DFT results

Q: What does r2SCAN meta-GGA give for lead metatantalate (C2/c, No. 15)?
A: The rigidity modulus is 65 GPa and the E is 165 GPa.

Q: What does r2SCAN meta-GGA give for Pt₅InSn (P4/mmm, No. 123)?
A: The reflection dip wavelength λ_dip is 630 nm and the R at the reflectance dip is 60 %.

Task: estimate the r2SCAN meta-GGA result for Mg₈Rh₂Zn (C2/m, No. 12).
Answer: small-sphere absorption in water over the 400–700 nm range 15 μm²/μm³ and small-sphere absorption in water over the 700–1350 nm range 4.3 μm²/μm³

Task: estimate the r2SCAN meta-GGA result for PtAgZn2 (Pmmm).
Answer: imaginary part of the dielectric constant due to interband transitions at 3 eV 7.8 and imaginary part of the dielectric constant due to interband transitions at 5 eV 6.9

Q: What does HSE06 hybrid DFT give for vanadium(III) oxyfluoride (Pnma, No. 62)?
A: The computed bandgap is 3.14 eV.

Task: estimate the HSE06 hybrid DFT result for Mn_Si in a-SiN₁.₃₃₃ (mean over sites) (remark: this method missed its lab check in oxides; a learned potential made the glass).
Answer: +1 → 0 charge transition level above the valence band top, atoms fixed in the relaxed structure of charge state +1 1.19 eV, vertical charge transition level below the CBM, charge +1 to 0 3.02 eV, 0 → -1 charge transition level above the valence band top, atoms fixed in the relaxed structure of charge state 0 2.08 eV, vertical charge transition level below the CBM, charge 0 to -1 2.13 eV, -1 → 0 charge transition level above the valence band top, atoms fixed in the relaxed structure of charge state -1 0.45 eV and vertical charge transition level below the CBM, charge -1 to 0 3.76 eV

Q: What does r2SCAN meta-GGA give for Y₂PtZn₅ (Cmcm, No. 63)?
A: The formation enthalpy is -0.58 eV/atom.

Q: What does r2SCAN+rVV10 give for Hf₆N₂O (P3̄1m, No. 162) (at 5 GPa)?
A: The computed bandgap is 0.00 eV.

Q: What does r2SCAN, harmonic give for LaYTe₃ (Cmcm, No. 63)?
A: The highest lattice vibrational frequency from the r2SCAN meta-GGA is 202 1/cm, the DFT (r2SCAN) frequency of the lowest-lying period-doubling lattice mode (imaginary taken as negative) is 15 1/cm, the ratio of upper to lower edge energy of the lowest-energy phonon gap with the r2SCAN meta-GGA (taken as 1 if gapless) is 1 and the CV per unit volume at 298 K (r²SCAN, harmonic) is 1.183 MJ/(m³·K).

Task: estimate the r2SCAN meta-GGA result for a-Ta₁₇.₉Ge₁₂.₄O₆₉.₇ (remark: a learned potential made the glass).
Answer: total dielectric constant (electronic + ionic) 12.895

Q: What does HSE06 hybrid DFT give for Ag₂CdSiSe₄ (I4̄2m, No. 121) (+0.5% uniaxial strain along [001])?
A: The lowest zone-center optical phonon frequency (negative if imaginary) is 33.99 1/cm.

Q: What does r2SCAN meta-GGA give for La₁₀Ga₃Sb₃ (P6̄2m, No. 189)?
A: The spin contribution to the total magnetic moment with SOC is 5.25 μB per formula unit.